Simulation summary

[r2SCAN] alpha-AgSbS2 (C2/c), (101) surface, ending in half a plane of Ag over S: Δz of surface Ag (positive away from the slab center) = -0.99 Å
[r2SCAN+rVV10] Ba6Te3SI2 (No. 12): per-atom electron population of the occupied Ba(5p) states = 6.0, DOS-weighted average of E − EF over occupied Ba 5p states = -14.97 eV, per-atom electron population of the occupied Te(5s) states = 1.8, DOS-weighted average of E − EF over occupied Te 5s states = -11.73 eV, per-atom electron population of the occupied Te(5p) states = 5.4, DOS-weighted average of E − EF over occupied Te 5p states = -3.45 eV
[r2SCAN+U shifted to the HSE06 gap] Ni2Pt3O8 (No. 12): E_onset (direct absorption, α = 1/μm) = 2.97 eV, calculated offset of the absorption onset above the band gap = 0.19 eV, E_onset (direct absorption, α = 10/μm) = 3.49 eV, α_dir(589 nm) = 0.00 per μm, photovoltaic efficiency limit of a 0.5 μm film from direct optical transitions = 4.6 %
[r2SCAN+rVV10] Re2OCl8 (C2/m): electron effective mass = 4.60 mₑ
[r2SCAN] SrCaZn2F8 (I-4): high-frequency dielectric constant = 2.25, ionic dielectric constant ε_ion = 9.30, index of refraction = 1.50, Δn = 0.007, below-bandgap Fresnel reflectance = 0.040, electronic part of the polarisability (αel) = 11.3 Å³ per formula unit
[PBEsol] PbMn2Cl6 (No. 162), +1% uniaxial strain along [0001]: lattice constant a = 6.427 Å, unit cell dimension c = 6.239 Å, ρ = 3.941 g/cc, mean nearest-neighbor separation = 2.538 Å, minimum first-shell distance around Mn = 2.494 Å, d_max from Mn to its first coordination shell = 2.494 Å
[r2SCAN] IrPtZn4Si2 (No. 187): L* value = 72, redness (a*) = 0.00, CIELAB b* = -1, CIELAB chroma C* = 1
[HSE06 with spin–orbit coupling] GaF2 (C2/c), holes: Seebeck coefficient (1e+18 cm⁻³ doping, 600 K) = 682 uV/K, Seebeck coefficient (1e+19 cm⁻³ doping, 600 K) = 483 uV/K, Seebeck coefficient (1e+20 cm⁻³ doping, 600 K) = 287 uV/K, Seebeck coefficient (1e+21 cm⁻³ doping, 600 K) = 104 uV/K
[r2SCAN] CaNiSi2 (R-3m): Ni quadrupolar coupling magnitude = 2.41 MHz, position of the highest-frequency peak in the nickel NQR spectrum = 1.20 MHz, Si-site Vzz = 0.18 ×10²¹ V/m², ηQ(Si) = 0.00
[LDA] LaPd2Ga (P63/mmc): density of states within about 0.2 eV of the Fermi energy = 0.496 states/eV per atom
[BEEF-vdW, on RPBE's structures] Ti3Ga2Sn (No. 71), (100) slab, slab: large: adsorption energy ΔE_H calculated with the BEEF-vdW functional = -0.19 eV, adsorption energy ΔE_N calculated with the BEEF-vdW functional = -1.19 eV, BEEF-vdW adsorption energy difference (H minus N) = 1.00 eV
[r2SCAN+rVV10] Cs2ThPuS4 (P2/m): per-atom electron population of the occupied Cs(5p) states = 5.9, DOS-weighted average of E − EF over occupied Cs 5p states = -10.44 eV, per-atom electron population of the occupied Th(6d) states = 2.3, per-atom electron population of the occupied Th(5f) states = 0.6, DOS-weighted average of E − EF over occupied Th 5f states = -3.48 eV, per-atom electron population of the occupied Pu(6d) states = 1.8
[r2SCAN] barium sulfate (BaSO4) (No. 215), (221) slab (remark: perhaps lowered by a distortion): surface energy σ = 0.6 J m-2
[SevenNet-0 (machine-learned potential)] Ba4LiAg3Cu4As8 (No. 121): bulk modulus B = 64 GPa
[HSE06] CsSi(P2O7)F (P21), (100) surface, ending in O over F, O and Si, from the bulk band edges: surface ionisation energy = 9.3 eV
[r2SCAN with HSE06 band edges] CdSbS2Cl (No. 62), point defect Sm_Cd (remark: 4f levels left out): (+/0) defect level above the top of the valence band = 2.40 eV, donor ionization energy (+/0) = 0.01 eV
[r2SCAN] Y2NiZn (No. 11): electron-phonon resistivity at 300 K = 68 uOhm cm
[HSE06] AcAl3(BO3)4 (No. 155): calculated band-gap energy = 7.2 eV
[r2SCAN] Zn2HgPI3 (No. 6): electron effective mass = 0.21 mₑ
[r2SCAN with HSE06 band edges] Sr9Cu2Zn4O14 (No. 12), point defect v_Sr, site 4i at 0.19 0 0.07 (remark: further charges may be stable): unpaired electron count at charge -1 = 1, unpaired electron count at charge -2 = 0.00
[MS0] Ba2AuIn3 (No. 8): calculated band-gap energy = 0.0 eV
[r2SCAN+D3(BJ)] PdPt2TeS4Se (No. 1): density of states within about 0.2 eV of the Fermi energy = 0.190 states/eV per atom
[HSE06] K4BiSc3O8 (No. 166): calculated fundamental gap including spin–orbit effects = 3.19 eV
[r2SCAN] CsCl-type YZn: relative increase in electrical resistivity with temperature at room temperature = 0.35 % per K, specific electrical resistance at 77 K = 7.2 uOhm cm, ρ_wire (8 nm, 300 K, best of three axes) = 52 uOhm cm, current-weighted average electron MFP ⟨ℓ⟩ at room temperature = 3.1 nm, τ_Drude (300 K) = 6.2 fs, electron thermal conductivity ke at room temperature (WF law) = 19 W/(m K)
[r2SCAN] HoAgPb (No. 186): Tc for a Coulomb pseudopotential of 0.10 with 4f moments neglected = 0.00 K, Tc for a Coulomb pseudopotential of 0.16 with 4f moments neglected = 0.00 K
[r2SCAN] BaZn4Ga2 (Cmmm): per-atom electron population of the occupied Ga(4p) states = 3.2, DOS-weighted average of E − EF over occupied Ga 4p states = -2.69 eV
[r2SCAN+rVV10] NiMnTeS (No. 160): layer thickness between outermost atomic planes = 3.27 Å, lattice strain on going from bulk to free-standing monolayer = 0.0 %, d_interlayer (bulk) = 6.31 Å, closest atomic contact between neighboring layers = 3.78 Å
[r2SCAN] MnAu5Al (No. 123): enthalpy of formation = -0.3 eV/atom
[r2SCAN with HSE06 band edges] orthorhombic perovskite calcium hafnium sulfide, point defect F_S, site 4c at 0.47 0.25 0.62, in the growth that favours it most: defect formation energy at the valence band maximum (q = +1) = -0.96 eV, defect formation energy at the valence band maximum (q = 0) = 1.37 eV
[r2SCAN with HSE06 band edges] thortveitite-type YDS, point defect Mg_Y (remark: further charges may be stable): zero-phonon line for electron capture in charge state 0 = 4.92 eV, E_rel (e⁻ capture at q = 0) = 1.47 eV, mean energy of the phonons coupled to electron capture by a center of charge 0 = 70 meV, S (Huang–Rhys, lower bound) for e⁻ capture at q = 0 = 20.9, classical barrier for electron capture by multiphonon emission at a center of charge 0 = 2.03 eV, emission peak energy for radiative electron capture in charge state 0 = 3.45 eV
[r2SCAN+rVV10] Cs3La2CeTe6 (No. 12): per-atom electron population of the occupied Cs(5p) states = 6.0, DOS-weighted average of E − E_VBM over occupied Cs 5p states = -9.04 eV, per-atom electron population of the occupied La(5d) states = 1.8, per-atom electron population of the occupied La(4f) states = 0.2, DOS-weighted average of E − E_VBM over occupied La 4f states = -1.44 eV, per-atom electron population of the occupied Ce(5d) states = 1.7
[r2SCAN] SCBO (SrCu2(BO3)2) (No. 121): band gap pressure coefficient = 7.7 meV/GPa, calculated volume deformation potential of the band gap aV = -0.47 eV, calculated direct band gap deformation potential ∂Eg,dir/∂ln V = -0.59 eV, volume scaling exponent of the magnetic moment = 0.03, bulk modulus under hydrostatic loading = 60.8 GPa